tetragonal CsAuCl$_3$ perovskite, using the r2SCAN-rVV10 relaxed structure by G0W0@r²SCAN -> theoretical least direct gap 1.22 eV